Calculated properties

formula; symmetry; system; functional; Wad on Cu(111) (r²SCAN+rVV10) [J m-2]
Be2PtIr; Fm-3m; partner: Cu(111); r²SCAN+rVV10; 3.49